[HSE06] ordered In0.5Al0.5Te in Cm, #8: shortest In nearest-neighbour distance = 3.239 Å, maximum first-shell bond length around indium = 4.268 Å